First-principles data

r²SCAN run on FeAuSi2 in R-3m finished: cell volume (hexagonal axes) = 176.5 Å³, number of atoms in the cell = 12
AM05 run on RhCu2 in Cmcm, no. 63 finished: cell volume (12 atoms) = 146.5 Å³
GGA-PBE run on Ga5PAs2Sb2 in Imm2, no. 44 finished: cell volume = 509.4 Å³, number of atoms in the cell = 20
GGA-PBE run on quadruple perovskite CaCu3Mn4O12 finished: cell volume = 379.6 Å³, number of formula units Z = 2, volume per atom = 9.490 Å³
r2SCAN+U run on PtTiF4 in P4/nmm finished: cell volume (Z = 2) = 193.0 Å³
r²SCAN run on SrRuGe in P4/nmm, no. 129 finished: cell volume (Z = 2) = 139.1 Å³, volume per atom = 23.19 Å³
OFR2 run on Mn5Au in P-62m, no. 189 (remark: doubtful) finished: cell volume (6 atoms) = 88.70 Å³
r²SCAN run on NiTi2O5 in Cmcm finished: cell volume (32 atoms) = 359.0 Å³, volume per atom = 11.22 Å³
r2SCAN+rVV10 run on CuIrTe2 in Pnnm, no. 58 finished: cell volume (8 atoms) = 161.0 Å³
r²SCAN run on PtAu2Cu4 in Cmmm finished: cell volume = 199.3 Å³, number of formula units Z = 2
GGA-PBEsol run on CsCuF6 in R-3 (remark: doubtful: two programs disagree under PBEsol) finished: cell volume (hexagonal axes, Z = 3) = 398.2 Å³
PET-OMAD-S (machine-learned potential) run on Sr2NF in R-3m, no. 166 finished: cell volume (hexagonal axes, Z = 3) = 220.5 Å³